We ran DFT-r2SCAN on Rh3AuGe4 (space group No. 6) and found that its resistivity times mean free path along worst axis is 48.8 ×10⁻¹⁶ Ω m².

We ran DFT-r2SCAN on Rh2CuAl3 (space group No. 65) and found that its resistivity times mean free path along worst axis is 15.7 ×10⁻¹⁶ Ω m².

We ran DFT-r2SCAN on ordered AgGa0.5Al1.5 (space group No. 194) and found that its resistivity times mean free path along worst axis is 19.7 ×10⁻¹⁶ Ω m².

We ran DFT-r2SCAN on ordered ZnIn1.5Ga3.5 (space group No. 10) and found that its resistivity times mean free path along worst axis is 13.2 ×10⁻¹⁶ Ω m².